formula; symmetry; theory; wavenumber of the lowest-lying optical phonon at the Brillouin zone centre (negative if imaginary) [cm^-1]
RuCuAg; P3m1; PET-OMat-S (machine-learned potential); 74.81